When Ga2Rh4Sc3 (P-3m1) is calculated with r2SCAN meta-GGA, the Im ε_inter at ħω = 0.5 eV is 24, the Im ε_inter at ħω = 0.75 eV is 24, the Im ε_inter at ħω = 1 eV is 38, the Im ε_inter at ħω = 1.25 eV is 33, the Im ε_inter at ħω = 1.5 eV is 24 and the Im ε_inter at ħω = 2 eV is 22.

We ran r2SCAN meta-GGA on Al9Rh2Ba (P6/mmm) and found that its Im ε_inter at ħω = 3 eV is 17 and its Im ε_inter at ħω = 5 eV is 7.1.

We ran r²SCAN+rVV10 on CeSb (cerium antimonide) (Fm-3m) and found that its Im ε_inter at ħω = 0.5 eV is 3.2, its Im ε_inter at ħω = 0.75 eV is 4.1, its Im ε_inter at ħω = 1 eV is 9.8, its Im ε_inter at ħω = 1.25 eV is 11, its Im ε_inter at ħω = 1.5 eV is 13 and its Im ε_inter at ħω = 2 eV is 11.

When Al6ZnAg (Amm2) is calculated with r2SCAN meta-GGA, the Im ε_inter at ħω = 0.5 eV is 152, the Im ε_inter at ħω = 0.75 eV is 55, the Im ε_inter at ħω = 1 eV is 28, the Im ε_inter at ħω = 1.25 eV is 23, the Im ε_inter at ħω = 1.5 eV is 25 and the Im ε_inter at ħω = 2 eV is 25.

We ran r2SCAN meta-GGA on SnSc2S (R-3m) and found that its Im ε_inter at ħω = 0.5 eV is 39, its Im ε_inter at ħω = 0.75 eV is 36, its Im ε_inter at ħω = 1 eV is 32, its Im ε_inter at ħω = 1.25 eV is 28, its Im ε_inter at ħω = 1.5 eV is 28 and its Im ε_inter at ħω = 2 eV is 17.

When VAs2 (vanadium diarsenide) (C2/m) is calculated with r2SCAN meta-GGA, the Im ε_inter at ħω = 0.5 eV is 28, the Im ε_inter at ħω = 0.75 eV is 20, the Im ε_inter at ħω = 1 eV is 18, the Im ε_inter at ħω = 1.25 eV is 17, the Im ε_inter at ħω = 1.5 eV is 19 and the Im ε_inter at ħω = 2 eV is 22.

When AuSc2YO (P4/mmm) is calculated with r2SCAN meta-GGA, the Im ε_inter at ħω = 3 eV is 6.9 and the Im ε_inter at ħω = 5 eV is 8.1.

We ran r2SCAN meta-GGA on AlNbHf2 (P4/mmm) and found that its Im ε_inter at ħω = 0.5 eV is 59, its Im ε_inter at ħω = 0.75 eV is 43, its Im ε_inter at ħω = 1 eV is 39, its Im ε_inter at ħω = 1.25 eV is 34, its Im ε_inter at ħω = 1.5 eV is 29 and its Im ε_inter at ħω = 2 eV is 22.

When Zn2AgNi (R-3m) is calculated with r2SCAN meta-GGA, the Im ε_inter at ħω = 3 eV is 17 and the Im ε_inter at ħω = 5 eV is 5.2.

When Hf4SiC2 (Cmcm) is calculated with r2SCAN meta-GGA, the Im ε_inter at ħω = 3 eV is 13 and the Im ε_inter at ħω = 5 eV is 9.4.

We ran r²SCAN+rVV10 on Bi2Ca3Sb (P63/mcm) and found that its Im ε_inter at ħω = 0.5 eV is 0.31, its Im ε_inter at ħω = 0.75 eV is 0.13, its Im ε_inter at ħω = 1 eV is 0.15, its Im ε_inter at ħω = 1.25 eV is 0.17, its Im ε_inter at ħω = 1.5 eV is 0.18 and its Im ε_inter at ħω = 2 eV is 0.55.

We ran r2SCAN meta-GGA on Pd2Y2Ge (C2/c) and found that its Im ε_inter at ħω = 0.5 eV is 41, its Im ε_inter at ħω = 0.75 eV is 43, its Im ε_inter at ħω = 1 eV is 34, its Im ε_inter at ħω = 1.25 eV is 34, its Im ε_inter at ħω = 1.5 eV is 27 and its Im ε_inter at ħω = 2 eV is 18.

We ran r2SCAN meta-GGA on Ta2Eu2O7 (Cmcm) and found that its Im ε_inter at ħω = 3 eV is 0.78 and its Im ε_inter at ħω = 5 eV is 3.0.

We ran r2SCAN meta-GGA on Y6As2P3Se (C2/m) and found that its Im ε_inter at ħω = 0.5 eV is 1.0, its Im ε_inter at ħω = 0.75 eV is 0.31, its Im ε_inter at ħω = 1 eV is 0.26, its Im ε_inter at ħω = 1.25 eV is 0.28, its Im ε_inter at ħω = 1.5 eV is 1.8 and its Im ε_inter at ħω = 2 eV is 7.3.

When Au2GdSi2 (I4/mmm) is calculated with r2SCAN meta-GGA, the Im ε_inter at ħω = 3 eV is 16 and the Im ε_inter at ħω = 5 eV is 7.5.

We ran r2SCAN meta-GGA on PdIrNi2 (P4/mmm) and found that its Im ε_inter at ħω = 3 eV is 11 and its Im ε_inter at ħω = 5 eV is 4.4.

When GaZn5Cu (C2/c) is calculated with r2SCAN meta-GGA, the Im ε_inter at ħω = 0.5 eV is 157, the Im ε_inter at ħω = 0.75 eV is 72, the Im ε_inter at ħω = 1 eV is 42, the Im ε_inter at ħω = 1.25 eV is 38, the Im ε_inter at ħω = 1.5 eV is 44 and the Im ε_inter at ħω = 2 eV is 36.

We ran r2SCAN meta-GGA on Ni4PdSe8 (C2/m) and found that its Im ε_inter at ħω = 3 eV is 7.5 and its Im ε_inter at ħω = 5 eV is 4.1.

We ran r2SCAN meta-GGA on Ir2Ti6N (C2/m) and found that its Im ε_inter at ħω = 0.5 eV is 50, its Im ε_inter at ħω = 0.75 eV is 44, its Im ε_inter at ħω = 1 eV is 34, its Im ε_inter at ħω = 1.25 eV is 30, its Im ε_inter at ħω = 1.5 eV is 27 and its Im ε_inter at ħω = 2 eV is 20.

When Al9Ir3La2 (Cmcm) is calculated with r2SCAN meta-GGA, the Im ε_inter at ħω = 0.5 eV is 37, the Im ε_inter at ħω = 0.75 eV is 24, the Im ε_inter at ħω = 1 eV is 9.7, the Im ε_inter at ħω = 1.25 eV is 6.4, the Im ε_inter at ħω = 1.5 eV is 12 and the Im ε_inter at ħω = 2 eV is 18.

When Sc3Pt2Ga4 (C2/m) is calculated with r2SCAN meta-GGA, the Im ε_inter at ħω = 3 eV is 13 and the Im ε_inter at ħω = 5 eV is 11.

When SnAu4Sr (F-43m) is calculated with r2SCAN meta-GGA, the Im ε_inter at ħω = 0.5 eV is 78, the Im ε_inter at ħω = 0.75 eV is 94, the Im ε_inter at ħω = 1 eV is 56, the Im ε_inter at ħω = 1.25 eV is 27, the Im ε_inter at ħω = 1.5 eV is 19 and the Im ε_inter at ħω = 2 eV is 29.

When Co3Si (Pmmn) is calculated with r2SCAN meta-GGA, the Im ε_inter at ħω = 0.5 eV is 63, the Im ε_inter at ħω = 0.75 eV is 51, the Im ε_inter at ħω = 1 eV is 41, the Im ε_inter at ħω = 1.25 eV is 36, the Im ε_inter at ħω = 1.5 eV is 33 and the Im ε_inter at ħω = 2 eV is 23.

When PdPt2P (Cmcm) is calculated with r2SCAN meta-GGA, the Im ε_inter at ħω = 3 eV is 14 and the Im ε_inter at ħω = 5 eV is 8.4.

We ran r2SCAN meta-GGA on CuNi4Ti (F-43m) and found that its Im ε_inter at ħω = 3 eV is 16 and its Im ε_inter at ħω = 5 eV is 7.3.

We ran r2SCAN meta-GGA on Y4LaS5 (Immm) and found that its Im ε_inter at ħω = 3 eV is 1.3 and its Im ε_inter at ħω = 5 eV is 3.2.

We ran r2SCAN meta-GGA on Mn2ZrAl (Fm-3m) and found that its Im ε_inter at ħω = 0.5 eV is 54, its Im ε_inter at ħω = 0.75 eV is 72, its Im ε_inter at ħω = 1 eV is 34, its Im ε_inter at ħω = 1.25 eV is 20, its Im ε_inter at ħω = 1.5 eV is 18 and its Im ε_inter at ħω = 2 eV is 11.

We ran r2SCAN meta-GGA on CuYbSi (P63/mmc) and found that its Im ε_inter at ħω = 0.5 eV is 35, its Im ε_inter at ħω = 0.75 eV is 30, its Im ε_inter at ħω = 1 eV is 49, its Im ε_inter at ħω = 1.25 eV is 45, its Im ε_inter at ħω = 1.5 eV is 32 and its Im ε_inter at ħω = 2 eV is 11.

When Mg2Au9Zn3 (C222) is calculated with r2SCAN meta-GGA, the Im ε_inter at ħω = 0.5 eV is 73, the Im ε_inter at ħω = 0.75 eV is 47, the Im ε_inter at ħω = 1 eV is 45, the Im ε_inter at ħω = 1.25 eV is 42, the Im ε_inter at ħω = 1.5 eV is 30 and the Im ε_inter at ħω = 2 eV is 14.

We ran r2SCAN meta-GGA on VTiC (Pnma) and found that its Im ε_inter at ħω = 0.5 eV is 26, its Im ε_inter at ħω = 0.75 eV is 30, its Im ε_inter at ħω = 1 eV is 27, its Im ε_inter at ħω = 1.25 eV is 23, its Im ε_inter at ħω = 1.5 eV is 23 and its Im ε_inter at ħω = 2 eV is 19.

When ZnWNb2 (P4/mmm) is calculated with r2SCAN meta-GGA, the Im ε_inter at ħω = 0.5 eV is 53, the Im ε_inter at ħω = 0.75 eV is 43, the Im ε_inter at ħω = 1 eV is 49, the Im ε_inter at ħω = 1.25 eV is 45, the Im ε_inter at ħω = 1.5 eV is 40 and the Im ε_inter at ħω = 2 eV is 32.

We ran r2SCAN meta-GGA on Mg2Pd5Zn5 (C2/m) and found that its Im ε_inter at ħω = 3 eV is 7.9 and its Im ε_inter at ħω = 5 eV is 5.6.